DFT results

Bi<sub>2</sub>SbS<sub>4</sub>I (C2/m)
functional: r2SCAN+rVV10
conduction-band mass along the layers: 0.18 m_e
n-type DOS effective mass: 0.24 m_e
N<sub>C</sub> (300 K): 2.9e+18 cm^-3
energy separation to the next conduction band: 0.85 eV
m<sub>h</sub>*: 0.41 m_e
in-plane m<sub>h</sub>*: 0.38 m_e

C<sub>2</sub>H<sub>8</sub>NNaO<sub>6</sub>P<sub>2</sub> (P-1)
functional: r2SCAN+rVV10
conduction-band mass along the layers: 0.78 m_e
n-type DOS effective mass: 0.81 m_e
N<sub>C</sub> (300 K): 1.8e+19 cm^-3
energy separation to the next conduction band: 0.96 eV
m<sub>h</sub>*: 3.3 m_e
in-plane m<sub>h</sub>*: 2.5 m_e

InSb2S4I (C2/m)
functional: r2SCAN+rVV10
conduction-band mass along the layers: 0.29 m_e
n-type DOS effective mass: 0.63 m_e
N<sub>C</sub> (300 K): 1.2e+19 cm^-3
energy separation to the next conduction band: 0.40 eV
m<sub>h</sub>*: 1.1 m_e
in-plane m<sub>h</sub>*: 0.77 m_e